Computed values

Compound, Space group, System, Method, Result
CePt(110) surface, #63, terminated by Ce over Pt, r²SCAN, sphere-integrated magnetisation of the outermost cerium atoms 1.12 Bohr magnetons
antimony tetroxide (SbO2), #33, p-type carriers, HSE06 + spin-orbit coupling, maximum PF/τ at room temperature 8.0 ×10¹⁰ W/(m K² s); maximum PF/τ at 600 K 17 ×10¹⁰ W/(m K² s); maximum PF/τ at 900 K 22 ×10¹⁰ W/(m K² s)